With r²SCAN, we obtain for FeV8 (space group I4/mmm) a V 3d PDOS per atom integrated over occupied states of 4.0, an occupied V 3d band centre relative to EF of -1.45 eV, a Fe 3d PDOS per atom integrated over occupied states of 6.8 and an occupied Fe 3d band centre relative to EF of -2.23 eV.